Calculated properties

VN (space group I4$_{1}$md), electrons in the conduction band / HSE06+SOC / highest power factor over relaxation time (with a coefficient of at least 100 microvolt per K, 300 K) 20 ×10¹⁰ W/(m K² s)
TlInCuCl2Br2 (space group Cmmm) / PBEsol (remark: doubtful: the average over energy may be far from the value at the Fermi level itself, and can even change the other way) / density of states within about 0.4 eV of the Fermi level 0.447 states/eV per atom
CuTaO$_{3}$ (space group R$\bar{3}$) / r2SCAN / formation energy -2.17 eV/atom
MgTe (space group F$\bar{4}$3m) / r2SCAN+rVV10 / rms displacement along one axis at 298 K (Mg) 0.142 Å / rms displacement along one axis at 298 K (Te) 0.131 Å
K3LuSi2O7 (space group P63/mmc) / r2SCAN shifted to the HSE06 gap / refractive index at long wavelengths 1.62 / electronic permittivity 2.61 / refractive index at 589 nm 1.63 / birefringence at long wavelengths 0.005 / birefringence at 589 nm 0.005 / Abbe number 63
SnV4O12 (space group C2) / GW (G₀W₀@r2SCAN) / calculated band gap 4.88 eV
Y$_{2}$ZrIr$_{3}$ (space group P6$_{3}$/mmc) / r2SCAN (remark: metallic, and in good metals electrons carry most of the heat) / bulk over shear modulus 3.45 / longitudinal sound speed 4.31 km/s / transverse sound speed 1.97 km/s / mean sound speed 2.22 km/s / Debye temperature 246 K / minimum lattice thermal conductivity 0.64 W/(m K)
ZnGeAsP (space group Cc) / r2SCAN shifted to the HSE06 gap / calculated onset above band gap 0.20 eV / onset of direct absorption at 10 per μm 2.47 eV / direct absorption at 589 nm 3.4 per μm / efficiency of an ideal solar cell 0.5 μm thick by direct absorption 23.7 %
NbNi4In (space group Cmcm) / r2SCAN / mean interband ε2 from 800 to 2500 nm 41
Tl2WCl6 (space group I4/mmm) / r2SCAN+U+rVV10 / largest spin moment within a sphere 1.24 μB
Pr$_{2}$Mo$_{4}$O$_{15}$ (space group P$\bar{1}$) / r2SCAN / electron mass (at 7° from a) 32 m_e
luzonite-type InGa$_{3}$As$_{4}$, vanadium replacing Ga, at the chemical potential limit most favorable to the defect / r2SCAN+rVV10 with HSE06 band edges / formation energy with Fermi level at valence band top (charge +2) 2.15 eV / formation energy with Fermi level at valence band top (charge +1) 1.49 eV / formation energy with Fermi level at valence band top (charge 0) 1.32 eV / formation energy with Fermi level at valence band top (charge -1) 2.43 eV